Computed values

- Li3O4P [P-43m]: HSE06 conventional cell volume 122.7 Å³, number of formula units Z 1, volume per atom 15.33 Å³